Crystal, Space group, Functional, Long-wavelength limit of the optical refractive index n_∞, High-frequency dielectric constant, 589 nm refractive index, Optical birefringence (λ → ∞), Optical birefringence at 589 nm, Abbe coefficient, expt.
CsCuC2, P42/mmc, r2SCAN shifted to the HSE06 gap, 1.86, 3.46, 1.98, 0.290, 0.393, 7.8, -
ordered Hf0.5Ti0.5O2, No. 65, r2SCAN shifted to the HSE06 gap, 2.23, 4.95, 2.30, 0.170, 0.185, 23, "Hf0.5Ti0.5O2 (orthorhombic, Pbcn): refractive index = 2.2 (film, at 550 nm, annealed, XPS Hf:Ti 0.38:0.62)"